Calculated properties

Within LDA, In4Bi3Sb (#215) is found to have an enthalpy of mixing ΔH_mix from the F-43m end members InSb and InBi of 3.701 meV atom⁻¹ and a maximum zone-centre phonon frequency ω_max of the modelled cell of 166.5 cm-1.